Computed values

RuCo (R-3m) was studied in DFT-PBEsol (remark: not the ground state; doubtful), where its total magnetic moment equals 0.89 μB/formula unit.